[GGA-PBEsol] Zn5S2SeTe2 (C2/m): electronic density of states near the Fermi level (within about 0.2 eV) = 0.187 states/eV per atom
[r2SCAN meta-GGA] TaPt3 (Pm-3m), +2% biaxial strain in the (110) plane, other dimensions held: electronic density of states near the Fermi level (within about 0.2 eV) = 1.260 states/eV per atom, average electron speed at the Fermi level = 2.490 10⁵ m/s, mean in-plane stress σ_∥ (positive = tensile) = 10.92 GPa
[vdW-DF-cx] MnIr₂Zn (P4/mmm, No. 123) (remark: not the ground state): electronic density of states near the Fermi level (within about 0.2 eV) = 0.794 states/eV per atom, average electron speed at the Fermi level = 4.126 10⁵ m/s, DOS spin polarization near E_F = 17.41 %, maximum local spin moment = 0.757 μ_B
[GGA-PBEsol] UAl2 (Fd-3m), +2.4% uniaxial strain along [001], other dimensions held: electronic density of states near the Fermi level (within about 0.2 eV) = 1.806 states/eV per atom, DOS spin polarization near E_F = 40.92 %, maximum local spin moment = 2.048 μ_B, strain energy E_s = 6.649 meV atom⁻¹, σ (uniaxial, tension positive) = 4.542 GPa